[hybrid DFT (HSE06)] HfTe (I4₁md): volume of the unit cell (Z = 4) = 184.0 Å³
[hybrid DFT (HSE06)] Ag7Cd (Fmmm): volume of the conventional unit cell = 577.2 Å³, number of formula units Z = 4
[DFT-PBEsol] SrAl₂Si₂ (P3̄m1): cell volume (5 atoms) = 111.0 Å³, volume per atom = 22.21 Å³
[DFT (r2SCAN)] Sc2ZrOs3Si3 (Amm2): unit cell volume = 279.5 Å³, number of atoms in the cell = 18, volume per atom = 15.53 Å³
[DFT (r2SCAN)] Li2NaZnF6 (I4/m): unit cell volume = 239.2 Å³, number of formula units Z = 2
[SCAN] AgLi₂LaP₂ (P3̄m1): unit cell volume (Z = 1) = 109.2 Å³
[optB86b-vdW] Li3HoSb2 (P-3m1): volume of the unit cell = 124.4 Å³, number of atoms in the cell = 6
[PET-OMat-S (machine-learned potential)] BaCdO₂ (P3₁21): unit cell volume (12 atoms) = 246.8 Å³
[r²SCAN+rVV10] CaGe₂As₂ (R3̄m): unit cell volume (hexagonal axes, Z = 3) = 332.7 Å³
[PET-OMat-S (machine-learned potential)] Ti₂BN (Cmcm): volume of the conventional unit cell (Z = 4) = 163.0 Å³
[r²SCAN+rVV10] SrBi2O4 (Pbam): volume of the conventional unit cell = 561.4 Å³, number of atoms in the cell = 28
[DFT (r2SCAN)] Ba8Ge2P (C2/m): cell volume (Z = 2) = 927.1 Å³, volume per atom = 42.14 Å³